Computed values

Task: estimate the PBEsol result for ordered Sr0.5Ca0.5N6 (F222).
Answer: enthalpy of formation -0.25 eV/atom

Task: estimate the r2SCAN result for MgPdAu4 (C2/m).
Answer: unscreened Drude plasma frequency ħω_p 6.73 eV, minimum unscreened plasma energy over polarizations 6.56 eV, −ε_1/ε_2 at 633 nm 0.76, solar absorptance α_s (opaque) 30 %, daylight transmittance of a 10 nm film 36 % and spectral extent of optical hyperbolicity 0.00 eV

Q: What does r2SCAN give for In2CrNpO8 (Cmmm)?
A: The NN Cr–O separation is 1.85 Å, the NN Np–O separation is 2.02 Å and the NN In–O separation is 2.13 Å.

Q: What does PET-OMat-S (machine-learned potential) give for VNbO4 (P-42_1m)?
A: The volume is 11.6 Å^3/atom.

Task: estimate the r²SCAN with HSE06 band edges result for a Zr-for-Sc substitution (Zr_Sc) in Sc4C3 (I-43d) (remark: further charges may be stable).
Answer: E(+/0) - E_VBM 1.01 eV and E_CBM - E(+/0) 0.00 eV

Task: estimate the r2SCAN result for BaPbP2O7 (Pnma) (remark: has imaginary modes).
Answer: high-frequency dielectric constant 2.99, RI 1.73, n_max − n_min 0.006, sub-bandgap reflectance 0.072, clamped-ion polarisability 16.5 Å³ per formula unit and ω_LO,max 1168 cm^-1

Q: What does r²SCAN+U give for K2Fe(CO3)2 (C2/m)?
A: The convex hull distance ΔE_hull is 0.0 meV per atom and the ρ_calc is 3.14 g cm⁻³.

Q: What does r²SCAN+U give for CuMgMn3O8 (Cm)?
A: The effective electron mass at 2° to the a direction is 3.4 m₀, the effective mass of electrons along the crystallographic b axis is 6.1 m₀ and the electron effective mass m_e* at 2° from the (001) normal is 19 m₀.

Task: estimate the DD-RSH-CAM result for an Al-for-Ti substitution (Al_Ti) in Ti2O(PO4)2 (P-1) (site multiplicity 2, Wyckoff letter i, coordinates 0.14, 0.38, 0.31) (remark: further charges may be stable).
Answer: E(0/-) - E_VBM 3.14 eV and E_CBM - E(0/-) 4.35 eV

Q: What does PBEsol give for Mg2Cd8S6TeSe3 (Pm)?
A: The volume is 26.1 Å^3/atom.

Task: estimate the r2SCAN result for a neutral C-on-N antisite (next to 6 Zr) in Zr4NbCN4 (R-3m) (30-atom cell).
Answer: density of electronic states g(E) within roughly 0.4 eV on either side of the Fermi level 0.297 states/eV per atom

Q: What does HSE06 give for Cd2SnHgS2Te2 (Cm)?
A: The volume is 31.4 Å^3/atom.